Calculated properties

Ti2Mo5 [#139]; r²SCAN; atomic volume 16 Å3/atom
Sr2PdPtIn4 [#38]; r²SCAN; atomic volume 25 Å3/atom
MnMo2F12 [#2]; r2SCAN+U+rVV10; atomic volume 13 Å3/atom
Ca2Pd3Au [#166]; r2SCAN+SOC; atomic volume 19 Å3/atom